First-principles data

α-Ta2C (P-3m1) by DFT-r2SCAN -> mean α$_L$ (100 K) 2.5 ×10⁻⁶ K⁻¹, mean α$_L$ (200 K) 3.7 ×10⁻⁶ K⁻¹, mean α$_L$ (300 K) 4.4 ×10⁻⁶ K⁻¹, mean α$_L$ (400 K) 4.7 ×10⁻⁶ K⁻¹, mean α$_L$ (500 K) 4.9 ×10⁻⁶ K⁻¹, mean α$_L$ (700 K) 5.2 ×10⁻⁶ K⁻¹ [lab value: linear thermal expansion coefficient 7.8 10⁻⁶/K]